NbFeP (space group Pnma); r²SCAN; intraband plasma frequency Ωp 1.8 eV; root-mean-square Fermi velocity 0.25 ×10⁶ m/s; density of states at the Fermi level for both spins 0.25 per eV per atom; λe-ph 0.14; electron-phonon coupling parameter for transport 0.15; median phonon energy weighted by α_tr²F(ω)/ω 26 meV
TbSnGe (space group Cmcm); r²SCAN; Drude plasma frequency in the a direction 5.5 eV; Drude plasma frequency along b 3.2 eV; ħω_p,c 6.5 eV
Zr4Rh7Ge6 (space group #229); r²SCAN; intraband plasma frequency Ωp 2.1 eV; root-mean-square Fermi velocity 0.29 ×10⁶ m/s; electron–phonon coupling-weighted log-average phonon energy ħω_log 17 meV; root-mean-square phonon energy ħω_2 weighted by electron–phonon coupling 19 meV; electron-phonon coupling constant λ times mean square phonon energy 130 meV²; phonon energy at 50% of the integrated e-ph coupling strength λ 18 meV
V4AuGaC2 (space group #187); PBEsol + spin-orbit coupling; Drude plasma frequency in the a direction 3.8 eV; ħω_p,c 2.1 eV
In2Te (space group #164); PBEsol + spin-orbit coupling; Drude plasma frequency in the a direction 4.8 eV; ħω_p,c 5.6 eV
V4Al3 (space group #139); r²SCAN; Drude plasma frequency in the a direction 4.7 eV; ħω_p,c 1.9 eV
ZrAgSn2 (space group P4/nmm); PBEsol + spin-orbit coupling; Drude plasma frequency in the a direction 4.1 eV; ħω_p,c 3.4 eV
BaPdSb2 (space group #63); r²SCAN; intraband plasma frequency Ωp 3.5 eV; root-mean-square Fermi velocity 0.69 ×10⁶ m/s; density of states at the Fermi level for both spins 0.28 per eV per atom; λe-ph 0.37; electron-phonon coupling parameter for transport 0.37; median phonon energy weighted by α_tr²F(ω)/ω 8.8 meV
CaMn2Ge2 (space group #139); PBEsol; plasma energy ħω_p per spin 1.5 eV; density of states at the Fermi level per spin 0.30 per eV per atom; electron–phonon coupling constant λ for each spin channel 0.30; transport e-ph coupling strength for each spin direction 0.31
Sr2Pd2In (space group #15); r²SCAN; intraband plasma frequency Ωp 2.6 eV; root-mean-square Fermi velocity 0.46 ×10⁶ m/s; electron–phonon coupling-weighted log-average phonon energy ħω_log 10 meV; root-mean-square phonon energy ħω_2 weighted by electron–phonon coupling 12 meV; electron-phonon coupling constant λ times mean square phonon energy 23 meV²; phonon energy at 50% of the integrated e-ph coupling strength λ 11 meV
Ti3GaN (space group #63); r²SCAN; Drude plasma frequency in the a direction 5.2 eV; Drude plasma frequency along b 1.9 eV; ħω_p,c 3.3 eV
BaIr2P2 (space group #139); r²SCAN; Drude plasma frequency in the a direction 4.4 eV; ħω_p,c 4.2 eV